DFT results

orthorhombic RuFeP₂ (#26) by DFT-r2SCAN → bulk modulus 193 GPa
AgScZrS4 (Imma), at 600 K by DFT-r2SCAN → frequency below which heat is carried (50%) 39 cm-1, frequency below which heat is carried (90%) 146 cm-1
monoclinic Co₂Mn (#12) by r²SCAN with spin–orbit coupling → spin magnetisation 2.35 T
tetragonal CrTiHf₂N₄ (#119), (100) surface, 10.9 Å thin film by DFT-r2SCAN (remark: doubtful) → surface energy 1.3 J/m2
BaBPO5 (P3121) by DFT-r2SCAN → highest polar longitudinal frequency 1249 cm-1
hexagonal Ir₆SrSiAs₃ (#187) by DFT-r2SCAN → interband ε2 (3 eV) 19, interband ε2 (5 eV) 10
AlB2-type UB₂ by rVV10 → net moment 0.0 μB/atom
triclinic Cs₈CaMg₃(SeO₄)₈·24H₂O (#2) by DFT-HSE06 → calculated band gap with spin-orbit coupling 6.16 eV
KAmNb4O12 (Amm2) by DFT-r2SCAN → electron mass (along a) 5.1 m_e, electron mass (along c) 20 m_e, electron mass (along b) 21 m_e
Ba2ZnN2 (I4/mmm), Zn vacancy, in the growth that favours it most by r²SCAN with HSE06 band edges → formation energy with Fermi level at valence band top (charge +4) -1.30 eV, formation energy with Fermi level at valence band top (charge +3) -1.32 eV, formation energy with Fermi level at valence band top (charge +2) -0.94 eV, formation energy with Fermi level at valence band top (charge 0) 1.34 eV
Al5As2PSe3 (Pmm2), at 300 K by DFT-r2SCAN → median free path (heat carriers) 110 nm, median speed (heat carriers) 2.4 km/s, median lifetime (heat carriers) 42 ps
MoP contact to GaAs(100) by r²SCAN with HSE06 band edges (remark: this method failed its lab check) → electron barrier 1.01 eV, hole barrier 0.21 eV